| Crystal | Symmetry | Method | Result |
|---|---|---|---|
| AlSiTe3 | #162 | vdW-DF3-opt2 | cell volume 288.7 Å³; number of atoms in the cell 10 |
| Cd2GeSiN4 | I-42m | DFT (PBEsol) | cell volume 197.7 Å³; number of formula units Z 2; volume per atom 12.36 Å³ |
| CuAgCdSnSSe3 | #1 | OFR2 | cell volume (Z = 1) 198.2 Å³; volume per atom 24.77 Å³ |
| LiCaAlP2 | P2/m | r2SCAN meta-GGA | cell volume (Z = 2) 193.3 Å³ |